[r²SCAN] RaVS3 in Cmc21: net magnetization = 0.2 μ_B/atom
[r²SCAN] orthorhombic NaCuSe₂ in Pnnm: net magnetization = 0.0 μ_B/atom